Calculated properties

[r²SCAN] LaCuAs2 (P4/nmm, No. 129): convex hull distance ΔE_hull = 6 meV/atom, E_coh = 4.38 eV per atom, electronic density of states at the Fermi level N(EF) = 0.23 per eV per atom, Sommerfeld parameter γ from the bare DOS at EF = 2.16 mJ/(mol K²), D_calc = 7.00 g/cm3
[r2SCAN+rVV10] La4IrSe2S (P2/m, No. 10): convex hull distance ΔE_hull = 16 meV/atom, E_coh = 6.06 eV per atom, electronic density of states at the Fermi level N(EF) = 0.63 per eV per atom, Sommerfeld parameter γ from the bare DOS at EF = 11.92 mJ/(mol K²), D_calc = 7.08 g/cm3, formation enthalpy with spin-orbit coupling = -1.926 eV per atom
[r²SCAN] Ca2Pd3AuSb4 (P-4m2, No. 115): convex hull distance ΔE_hull = 67 meV/atom, E_coh = 3.69 eV per atom, electronic density of states at the Fermi level N(EF) = 0.32 per eV per atom, Sommerfeld parameter γ from the bare DOS at EF = 7.5 mJ/(mol K²), D_calc = 7.79 g/cm3, formation enthalpy with spin-orbit coupling = -0.683 eV per atom
[PBEsol+DMFT] Zr6CrSb2 (P-62m, No. 189), -1.5% uniaxial strain along [1-100]: Sommerfeld coefficient = 17.415 mJ/(mol K²)
[r2SCAN+rVV10] La4YTe5 (I4/m, No. 87): convex hull distance ΔE_hull = 13 meV/atom, E_coh = 5.15 eV per atom, electronic density of states at the Fermi level N(EF) = 0.68 per eV per atom, Sommerfeld parameter γ from the bare DOS at EF = 16.1 mJ/(mol K²), D_calc = 6.51 g/cm3, formation enthalpy with spin-orbit coupling = -1.769 eV per atom
[PBEsol] GaSb (gallium antimonide) (R-3m, No. 166): entropy at 298.15 K = 78.42 J/(mol K) [experiment: GaSb (F-43m): standard entropy 76.1 J/(mol K) (298 K)]
[r2SCAN+rVV10, harmonic, at constant volume] In2PbTe (I-42d, No. 122): lattice specific heat at 298 K in the harmonic approximation (r2SCAN) = 97.6 J/(mol K)
[r²SCAN] Cu2InS3 (Cc, No. 9): convex hull distance ΔE_hull = 0.0 meV/atom, E_coh = 3.71 eV per atom, electronic density of states at the Fermi level N(EF) = 0.49 per eV per atom, Sommerfeld parameter γ from the bare DOS at EF = 6.90 mJ/(mol K²), D_calc = 4.72 g/cm3